Crystal & Functional & Least direct gap by evGW0 [eV] \\
\hline
chalcopyrite BeSiAs2 & evGW0 from r2SCAN & 2.01 \\